Calculations on antiperovskite BrLi3O (Pm-3m) with r2SCAN+rVV10 yield a unit cell volume (5 atoms) of 61.00 Å³. With DFT-LDA, we obtain for BrCs2I3Sn (I4mm) a unit-cell volume of 661.5 Å³ and a number of formula units Z of 2.